{"compound": "SrCaCrTiO6", "space_group": "Pc, No. 7", "system": "gap: own, wavelength: 589, thickness: 500", "method": "r²SCAN+U with independent particles and r²SCAN+U's gap, where absorption reaches 1 per μm", "remark": "by direct transitions alone, 0.24 eV above the indirect gap", "absorption onset (α = 1 μm⁻¹) [eV]": 1.04}
{"compound": "CaMgRh", "space_group": "Pnma, No. 62", "method": "r2SCAN", "remark": "metallic, and in good metals electrons carry most of the heat", "B/G": 2.07, "longitudinal speed of sound [km s⁻¹]": 4.83, "transverse elastic wave velocity vt [km s⁻¹]": 2.62, "mean sound velocity vm [km s⁻¹]": 2.92, "Debye temperature TD [K]": 315, "minimum lattice thermal conductivity κ_min [W/(m K)]": 0.74}
{"compound": "CaYPt4Si4", "space_group": "P4mm", "method": "r2SCAN", "D(EF) [per eV per atom]": 0.41}
{"compound": "MgPd4Pt4", "space_group": "I4/mmm, No. 139", "method": "r2SCAN", "D(EF) [per eV per atom]": 1.06}
{"compound": "Zn4Se3S", "space_group": "P-43m, No. 215", "method": "r2SCAN", "Vzz at the S nucleus [×10²¹ V/m²]": 0.00}
{"compound": "AcNiTcO6", "space_group": "P312, No. 149", "method": "r²SCAN+U", "average atomic basin volume of nickel from Bader analysis [Å³]": 8.5, "average atomic basin volume of actinium from Bader analysis [Å³]": 22.5, "average atomic basin volume of technetium from Bader analysis [Å³]": 8.4, "average atomic basin volume of oxygen from Bader analysis [Å³]": 14.0}
{"compound": "Ca2Ni2Si", "space_group": "Immm, No. 71", "method": "r2SCAN", "D(EF) [per eV per atom]": 0.53}
{"compound": "SbOCl (antimony(III) oxychloride)", "space_group": "P2_1/c, No. 14", "method": "r2SCAN", "valence-band separation Ev1 − Ev2 [eV]": 0.00}
{"compound": "MgB2C2(100) surface", "space_group": "Pbcn, No. 60", "method": "r²SCAN+rVV10", "work function Φ [eV]": 2.81}
{"compound": "TlVF8", "space_group": "Amm2", "system": "+1% uniaxial strain along [001]", "method": "BEEF-vdW", "remark": "doubtful", "hole effective mass mh* harmonically averaged over directions [mₑ]": 0.951}
{"compound": "Rh2NiCuAl4", "space_group": "Amm2, No. 38", "system": "fixed Co2NiCuAl4 cell", "method": "vdW-DF3-opt1", "calculated band gap [eV]": 0.00}
{"compound": "Li4NH", "space_group": "I41/a", "system": "holes", "method": "r²SCAN+SOC", "thermopower at 600 K for a doping level of 1e+18 cm⁻³ [uV/K]": 820, "thermopower at 600 K for a doping level of 1e+19 cm⁻³ [uV/K]": 622, "thermopower at 600 K for a doping level of 1e+20 cm⁻³ [uV/K]": 424, "thermopower at 600 K for a doping level of 1e+21 cm⁻³ [uV/K]": 227}